When LaBSe3 in P21/c is calculated with r2SCAN+rVV10, the cell volume V is 478.2 Å³ and the number of formula units Z is 4. We ran DFT-r2SCAN on Zr3SeS2 in R32 and found that its cell volume (hexagonal axes, 18 atoms) is 335.8 Å³. When NiMnO₂ in #227 is calculated with r2SCAN+U, the cell volume is 638.1 Å³ and the number of formula units Z is 16. When PtGa₂Se₄ in #10 is calculated with r2SCAN+rVV10, the unit cell volume is 164.9 Å³ and the number of atoms in the cell is 7. We ran WC on NiAgCu₂ in #166 and found that its unit-cell volume (hexagonal axes, Z = 3) is 150.4 Å³. When TaV₂B₆ in #166 is calculated with DFT-PBEsol, the unit cell volume (hexagonal axes, Z = 3) is 221.9 Å³. When B27 FeB is calculated with B3LYP, the volume of the unit cell is 72.48 Å³ and the number of atoms in the cell is 8. When Sc₂CS in #156 is calculated with DFT-PBE, the unit-cell volume is 80.00 Å³ and the number of atoms in the cell is 4. We ran DFT-HSE06 on VRe in #74 and found that its cell volume V (8 atoms) is 109.3 Å³. We ran HISS+SOC on Ta2NbW3 in Cmmm and found that its unit cell volume is 200.5 Å³ and its number of formula units Z is 2. When P in Amm2 is calculated with rev-vdW-DF2, the cell volume is 250.1 Å³ and the number of atoms in the cell is 12. We ran r2SCAN+rVV10 on Sr3As in R-3m and found that its cell volume (hexagonal axes) is 572.5 Å³, its number of atoms in the cell is 12 and its volume per atom is 47.71 Å³. We ran DFT-r2SCAN on Ti₆CuGa in #210 and found that its unit cell volume is 1006 Å³ and its number of atoms in the cell is 64. We ran DFT-PBE on MgZn₅Sb₄ in #111 and found that its cell volume is 264.6 Å³, its number of formula units Z is 1 and its volume per atom is 26.46 Å³. When Pb3Si3Sb8 in Pm is calculated with DFT-PBE, the unit cell volume (Z = 1) is 468.5 Å³. We ran DFT-PBEsol on Ge₅C₃ in #215 and found that its unit cell volume (Z = 1) is 114.4 Å³.